r2SCAN+rVV10 gives the CaF2(110) [Fm-3m]/LaAlO3(110) [Pm-3m] interface a work of separation of 1.18 J/m², a shortest nearest-neighbor distance across the interface of 2.22 Å and a potential step due to the interface dipole of -1.47 eV.